Simulation summary

Calculations on the Ti-Ag-Al compound TiAgAl₂ (R3m, #160) with DFT-PBE yield a unit cell volume (hexagonal axes) of 201.6 Å³, a number of atoms in the cell of 12 and a volume per atom of 16.80 Å³.
With optB88-vdW, we obtain for CdHgAsCl (P3m1, #156) a unit cell volume of 126.2 Å³, a number of atoms in the cell of 4 and a volume per atom of 31.55 Å³.